First-principles data

We ran r2SCAN+rVV10 with HSE06 band edges on P-4m2 AlInP2(100) [zincblende (110)] on P-3m1 CaZn2P2(10-11) and found that its valence band offset (AlInP2 relative to CaZn2P2) is -0.70 eV and its conduction band offset (AlInP2 relative to CaZn2P2) is -0.01 eV. We ran DFT (r2SCAN) on SrIrPtAl2 [P4/nmm, no. 129] and found that its C_abs/V of a small sphere in water (400–700 nm) is 21 μm²/μm³ and its C_abs/V of a small sphere in water (700–1350 nm) is 5.8 μm²/μm³. When C8H17N5O2 [P-1, no. 2] is calculated with r2SCAN+rVV10, the E_hull is 111 meV atom⁻¹, the cohesive energy is 4.39 eV atom⁻¹ and the D_calc is 1.38 g cm⁻³. When KSmHP3O10 [P-1, no. 2] is calculated with DFT (r2SCAN), the stiffness coefficient c24 is 11.2 GPa, the stiffness coefficient c25 is 3.4 GPa, the stiffness coefficient c26 is 0.2 GPa, the stiffness coefficient c34 is 12.2 GPa, the stiffness coefficient c35 is 2.9 GPa and the stiffness coefficient c36 is 5.8 GPa. When KBaCuSnSe4 [I222, no. 23] is calculated with DFT (r2SCAN), the total magnetic moment per atom is 0.00 μB per atom. We ran DFT (r2SCAN) on LiLaPdGe2 [I-4m2, no. 119] and found that its nearest-neighbour spacing d(Ge–Ge) is 2.49 Å, its shortest Li–Ge bond length is 2.56 Å, its shortest Pd–Ge bond length is 2.56 Å and its shortest La–Ge bond length is 3.27 Å. When NiGa2ZrN4 [Cm, no. 8] is calculated with DFT (r2SCAN), the formation enthalpy is -0.74 eV atom⁻¹. When P63/mmc Ti (10-10)/P-4m2 Si3Ge (210) [diamond structure (310)] is calculated with r2SCAN+rVV10 with HSE06 band edges (remark: this method failed a lab check: a barrier's change between two metals on one substrate), the Schottky barrier to the conduction band is 0.35 eV and the Schottky barrier to the valence band is 0.48 eV. When Mg4LaGa3 [P4/mmm, no. 123] is calculated with DFT-LDA, the formation enthalpy is -0.35 eV atom⁻¹. We ran r2SCAN+rVV10 on Bi4Se3S3 [Pmc21] and found that its stiffness coefficient c44 is 23.7 GPa, its stiffness coefficient c55 is 5.4 GPa and its stiffness coefficient c66 is 33.2 GPa. When a tantalum-on-lithium antisite in LiNbO3-type lithium tantalate is calculated with r2SCAN with HSE06 band edges (remark: further charges may be stable), the 300 K emission peak width (FWHM) for capture of a VBM hole by the +3 charge state is 0.71 eV. When C6H8Cl2CuN2 [C2/m, no. 12] is calculated with hybrid DFT (HSE06), the maximum magnitude of the atomic-sphere moment μ(Cu) is 0.68 μ_B. When Ba2Ca3Cu4HgO10 [P4/mmm, no. 123] is calculated with r2SCAN+U (remark: without scattering by spins), the BTE-calculated LTC along the a axis at 300 K using r2SCAN+U is 4.68 W/mK, the r2SCAN+U phonon thermal conductivity in the b direction at 300 K from the Boltzmann transport equation is 4.68 W/mK, the c-axis lattice thermal conductivity at 300 K from the Boltzmann transport equation with r2SCAN+U is 1.67 W/mK, the maximum directional κ_L at 300 K from the r2SCAN+U phonon Boltzmann transport equation is 4.68 W/mK and the average lattice thermal conductivity of the isotopically pure crystal at 300 K (BTE, r2SCAN+U) is 3.72 W/mK. We ran r2SCAN+U on K2TlPuCl6 [P21/c] and found that its 3p orbital population per K atom (occupied states) is 6.0, its mean energy of the filled potassium 3p states measured from the valence band edge is -12.96 eV, its 6s orbital population per Tl atom (occupied states) is 1.9, its mean energy of the filled thallium 6s states measured from the valence band edge is -3.89 eV, its 6p orbital population per Tl atom (occupied states) is 0.7 and its 6d orbital population per Pu atom (occupied states) is 1.8. When BiMnFeAmO6 [P21, no. 4] is calculated with hybrid DFT (HSE06), the maximum magnitude of the atomic-sphere moment μ(Am) is 5.42 μ_B, the maximum magnitude of the atomic-sphere moment μ(Fe) is 3.35 μ_B and the maximum magnitude of the atomic-sphere moment μ(Mn) is 2.75 μ_B. When the (100) surface plane of cubic Laves phase uranium dialuminide (a half layer of U termination above 2 Al) is calculated with DFT (r2SCAN), the surface energy per unit area is 1.54 J m-2. We ran DFT (r2SCAN) on AgGa(SeO4)2 [C2/m, no. 12] and found that its mean vibrational wavenumber of the Ag sublattice is 71 1/cm, its mean vibrational wavenumber of the Ga sublattice is 220 1/cm, its mean vibrational wavenumber of the Se sublattice is 338 1/cm and its mean vibrational wavenumber of the O sublattice is 452 1/cm. We ran r2SCAN+rVV10 on magnesium boron nitride [P63/mmc, no. 194] (+1.5% biaxial strain in the (0001) plane, other dimensions held) and found that its calculated bandgap energy is 1.64 eV. We ran DFT (r2SCAN) on CsPaO3 [Pm-3m, no. 221] and found that its average electron effective mass is 21.00 m_e. We ran DFT (r2SCAN) on Y3NTe3 [P21/c] and found that its compression modulus is 53 GPa. When Cs4PbSn3Cl12 [Im-3m, no. 229] is calculated with r2SCAN+rVV10, the E_hull is 28 meV atom⁻¹, the cohesive energy is 3.34 eV atom⁻¹, the D_calc is 3.70 g cm⁻³ and the formation energy per atom including spin-orbit coupling is -1.705 eV atom⁻¹. We ran r2SCAN+rVV10 on C9H19O4PSi [P21, no. 4] and found that its V/N is 9.2 Å³/atom. When a dilute Al dopant in dicobalt nitride [Pnnm, no. 58] is calculated with DFT (r2SCAN) (remark: it replaces Co; with a chemical potential of 0.0 eV for the replaced atom), the heat of solution with respect to the pure elemental solute is -0.83 eV. We ran r2SCAN+rVV10 with HSE06 band edges on P63/mmc Ta2AlC(0001) on F-43m BN(110) (remark: this method failed a lab check: a barrier's change between two metals on one substrate) and found that its Schottky barrier to the conduction band is 3.18 eV and its Schottky barrier to the valence band is 2.61 eV.